{"formula": "Li3LuO3", "sg": "R-3", "xc": "HSE06", "magnetic moment [μB per atom]": 0.00}